Q: What does DFT-LDA give for LaZnSi (P6<sub>3</sub>/mmc, hexagonal)?
A: The frequency of the lowest Γ-point optical mode (negative values denote imaginary frequencies) is 106.9 1/cm.

Q: What does GGA-PBEsol give for CaZrPt<sub>2</sub> (P4/mmm, tetragonal)?
A: The frequency of the lowest Γ-point optical mode (negative values denote imaginary frequencies) is 72.86 1/cm, the phonon resistivity ρ<sub>ph</sub> perpendicular to c at room temperature is 16.70 μΩ·cm, the c-axis electron-phonon resistivity at room temperature is 25.02 μΩ·cm, the total EPC strength λ is 0.407 and the mean free path of electrons at room temperature is 7.004 nm.

Q: What does GAM give for La2YO3 (P-3m1)?
A: The frequency of the lowest Γ-point optical mode (negative values denote imaginary frequencies) is 93.52 1/cm.

Task: estimate the GGA-PBEsol result for NbV<sub>2</sub>Ge<sub>2</sub>Si<sub>4</sub> (Fmm2, orthorhombic).
Answer: frequency of the lowest Γ-point optical mode (negative values denote imaginary frequencies) 119.8 1/cm